{"compound": "Ca2RhCuIn", "space_group": "Imm2", "method": "r²SCAN", "width of the hyperbolic frequency range [eV]": 0.00, "absorptive part ε_2 of the interband dielectric function averaged from 800 to 2500 nm": 23}
{"compound": "Mo3Sb", "space_group": "Pm-3n", "system": "+2% biaxial strain in the (001) plane", "method": "r²SCAN", "average DOS within approximately ±0.2 eV of the Fermi level [states/eV per atom]": 0.683, "strain energy E_s [meV/atom]": 17.30, "average in-plane stress (σ_xx + σ_yy)/2 (tensile > 0) [GPa]": 8.251}
{"compound": "Sc3Zr3NiTe2", "space_group": "P-62m", "method": "r²SCAN", "formation energy from the elements [eV/atom]": -0.7}
{"compound": "Ba3NiIr2O9", "space_group": "P63/mmc", "method": "r²SCAN+U", "mean atomic volume [A^3/atom]": 14}
{"compound": "monoclinic cobalt monogermanide (001) on top of hexagonal cadmium sulfide (10-10)", "method": "r²SCAN+rVV10", "remark": "this method failed a lab check: work of separation", "separation work [J m⁻²]": 1.65}
{"compound": "Ti5Si", "space_group": "R32", "method": "r²SCAN", "formation energy from the elements [eV/atom]": -0.3}
{"compound": "VSbO4", "space_group": "Pnna", "method": "r²SCAN", "E_hull [meV/atom]": 22, "energy of cohesion [eV/atom]": 5.15, "volumetric mass density [g/cm³]": 5.24, "formation enthalpy with spin-orbit coupling [eV/atom]": -2.049, "experiment": "VSbO4 (P42/mnm): density = 5980 kg/m³"}
{"compound": "stack of two TaTcTe4 monolayers", "method": "r²SCAN+rVV10", "remark": "this method failed a lab check: work of separation", "interfacial work of separation [J m⁻²]": 0.353}
{"compound": "Nd3CuSnS7", "space_group": "P63", "method": "r²SCAN shifted to the HSE06 gap", "remark": "4f levels left out", "calculated absorption onset energy minus bandgap [eV]": 0.18, "lowest photon energy with direct absorption coefficient α_dir ≥ 10 μm⁻¹ [eV]": 3.25, "coefficient of direct absorption for 589 nm light [per μm]": 0.00, "ideal solar conversion efficiency of a 0.5 micron thick PV cell without phonon-assisted absorption [%]": 5.3}
{"compound": "monoclinic benzene (C6H6)", "space_group": "P21/c", "method": "DD-r²SCANH", "calculated direct band gap [eV]": 7.186}
{"compound": "B2 NdZn(110) on top of cubic cadmium fluoride (110)", "method": "r²SCAN+rVV10", "shortest nearest-neighbor distance across the interface [Å]": 2.30, "potential step due to the interface dipole [eV]": -0.676}
{"compound": "Cs2Y2PaSe6", "space_group": "C2/m", "method": "r²SCAN+rVV10", "max. phonon frequency [cm-1]": 222, "maximum ω_LO(Γ) [cm-1]": 221, "mean phonon frequency [cm-1]": 117, "Θ_D from the first moment of the phonon DOS [K]": 225, "widest phononic band gap [cm-1]": 0, "ZPE [meV/atom]": 21.8}
{"compound": "Li2InScSe3S", "space_group": "P1", "method": "r²SCAN", "volumetric mass density [g/cm³]": 3.605, "⟨d_NN⟩ [Å]": 2.502, "lattice parameter along the a axis [Å]": 5.908, "unit cell dimension b [Å]": 5.940, "unit-cell parameter c [Å]": 7.153, "mean distance between the lithium site and the 4 closest atoms [Å]": 2.547}
{"compound": "rubidium hexahydroxostannate", "space_group": "R-3", "method": "r²SCAN", "principal EFG component V_zz at the Rb site [×10²¹ V/m²]": -2.32, "Rb-site field-gradient asymmetry parameter": 0.00, "abs(C_Q) for Rb [MHz]": 7.49, "highest nuclear quadrupole resonance frequency of rubidium [MHz]": 3.74, "principal EFG component V_zz at the Sn site [×10²¹ V/m²]": -3.01, "Sn-site field-gradient asymmetry parameter": 0.00}
{"compound": "BaMg2Sb2", "space_group": "I4/mmm", "method": "r²SCAN+rVV10", "electron effective mass [mₑ]": 0.42}
{"compound": "HfPd6Au2", "space_group": "C2/m", "method": "r²SCAN", "number of electrons in occupied 5d states per Hf atom": 2.7, "centre of gravity of the occupied Hf 5d states with respect to the Fermi energy [eV]": -3.50, "number of electrons in occupied 4d states per Pd atom": 9.3, "centre of gravity of the occupied Pd 4d states with respect to the Fermi energy [eV]": -2.65, "number of electrons in occupied 5d states per Au atom": 9.6, "centre of gravity of the occupied Au 5d states with respect to the Fermi energy [eV]": -4.72}